{"formula": "PdTiO4", "sg": "I41md, No. 109", "case": "interstitial Pd", "xc": "r2SCAN with HSE06 band edges", "remark": "further charges may be stable", "zero phonon line (hole capture at charge +3) [eV]": 1.44, "relaxation energy (hole capture at charge +3) [eV]": 0.46, "mean phonon energy (hole capture at charge +3) [meV]": 52, "lower bound on the Huang Rhys factor (hole capture at charge +3)": 8.8, "classical barrier to nonradiative capture (hole capture at charge +3) [eV]": 0.53, "emission peak if radiative (hole capture at charge +3) [eV]": 0.98}
{"formula": "Sc2CrMn3", "sg": "C2, No. 5", "xc": "r2SCAN", "volume [Å³ per atom]": 17.6}
{"formula": "YPd3 (111) [Pm-3m]/Ta2O5 (100) [C2/c] Schottky contact", "xc": "r2SCAN+rVV10 with HSE06 band edges", "remark": "this method failed a lab check: a barrier's change between two metals on one substrate", "electron barrier [eV]": 0.42, "hole barrier [eV]": 4.27}
{"formula": "TiGe2 (10-10) surface", "sg": "P6222, No. 180", "case": "a half-occupied layer of Ti termination above 2 Ge", "xc": "r2SCAN", "work function [eV]": 3.98}
{"formula": "Co2NiCu", "sg": "P4mm", "xc": "r2SCAN", "absorption of a small sphere in water (400 to 700 nm) [μm²/μm³]": 16, "absorption of a small sphere in water (700 to 1350 nm) [μm²/μm³]": 3.2}
{"formula": "Pd6Bi2P", "sg": "Fm-3m, No. 225", "xc": "r2SCAN", "electrons per atom (filled shells, Pd 4d)": 9.3, "band centre from the Fermi level (filled shells, Pd 4d) [eV]": -2.96, "electrons per atom (filled shells, Bi 6s)": 1.9, "band centre from the Fermi level (filled shells, Bi 6s) [eV]": -10.69, "electrons per atom (filled shells, Bi 6p)": 2.9, "band centre from the Fermi level (filled shells, Bi 6p) [eV]": -3.72}
{"formula": "Co3Ir", "sg": "P-6m2, No. 187", "xc": "r2SCAN", "sizes of spin moments (with spin-orbit coupling, Co) [μB]": 2.01, "sizes of spin moments (with spin-orbit coupling, Ir) [μB]": 0.44, "net spin moment (with spin-orbit coupling) [μB per formula unit]": 6.02}
{"formula": "PtSeO4", "sg": "Cmcm, No. 63", "xc": "DD-RSH-CAM", "remark": "doubtful: the step to a band edge, which was taken from another method's bands, may not hold here", "calculated band gap [eV]": 1.84}
{"formula": "Li2ZnTi3O8", "sg": "P213, No. 198", "case": "+1.6% biaxial strain parallel to (001), zero out-of-plane strain", "xc": "PET-MAD-S 1.6 (machine-learned potential)", "energy relative to the unstrained cell [meV/atom]": 4.426, "mean in-plane stress, positive in tension [GPa]": 4.128}
{"formula": "C9H13AgBr2N4S", "sg": "P-1", "xc": "r2SCAN+rVV10", "calculated band gap [eV]": 3.26}
{"formula": "Cs3NaAg2P2", "sg": "Pm, No. 6", "xc": "r2SCAN+rVV10", "hole mass (at 2° from c) [m_e]": 2.4, "hole mass (along b) [m_e]": 2.7, "hole mass (at 2° from the normal to the bc plane) [m_e]": 8.8}
{"formula": "K3IF8", "sg": "I4/mmm", "xc": "r2SCAN", "formation energy [eV per atom]": -2.34}
{"formula": "Cs3Mg2PaS6", "sg": "C2/m, No. 12", "xc": "r2SCAN+rVV10", "electron mass (at 10° from [101]) [m_e]": 44}
{"formula": "β-GeBr4", "xc": "r2SCAN+rVV10", "energy above hull [meV/atom]": 0.0, "cohesive energy [eV/atom]": 2.67, "density [g/cm³]": 3.90}
{"formula": "Ir2B3 (10-10) surface", "sg": "P63/mmc, No. 194", "xc": "r2SCAN", "surface energy [J/m²]": 1.48}
{"formula": "HfTiFe3Ga", "sg": "R3m, No. 160", "xc": "r2SCAN", "net magnetic moment [μB per atom]": 0.67}
{"formula": "CoS", "sg": "F-43m, No. 216", "xc": "r2SCAN", "largest atomic moment [μB]": 2.15, "magnetisation [T]": 0.00, "lead of parallel spins over the best other order [meV per magnetic atom]": -207}
{"formula": "LaPd2PtSi", "sg": "P4mm, No. 99", "xc": "r2SCAN", "permittivity at 633 nm (ε1)": -2.9, "permittivity at 633 nm (ε2)": 14}
{"formula": "W2VS4Se2", "sg": "P3m1", "case": "no spin", "xc": "LDA", "remark": "doubtful: it includes the strain energy of another functional's geometry", "energy relative to the ferromagnetic start [meV per V atom]": -3.75}
{"formula": "SrTe2", "sg": "I4/mcm, No. 140", "xc": "HSE06", "calculated band gap [eV]": 0.89}
{"formula": "Cu2ZnSiTe2S2", "sg": "C2, No. 5", "xc": "r2SCAN", "band gap's slope at 300 K (by vibrations at a fixed lattice) [meV/K]": -0.25, "band gap's zero point shift (by vibrations at a fixed lattice) [meV]": -54, "band gap's shift at 300 K (by vibrations at a fixed lattice) [meV]": -103}
{"formula": "NbCrPt6", "sg": "P4/mmm", "xc": "MACE-MPA-0 (machine-learned potential)", "lowest optical phonon at the zone centre (negative if imaginary) [cm⁻¹]": 82.41}
{"formula": "MgAu2Al", "sg": "P63/mmc, No. 194", "xc": "r2SCAN", "electrons per atom (filled shells, Au 5d)": 9.7, "band centre from the Fermi level (filled shells, Au 5d) [eV]": -5.47, "electrons per atom (filled shells, Al 3p)": 2.7, "band centre from the Fermi level (filled shells, Al 3p) [eV]": -3.83}
{"formula": "Zn2Pb3Te5", "sg": "I-4m2, No. 119", "case": "at the lattice parameters of Zn2Hg3Te5", "xc": "r2SCAN", "mean distance to the nearest neighbour [Å]": 2.698, "mean distance from the Pb site to its 4 nearest neighbours [Å]": 2.940}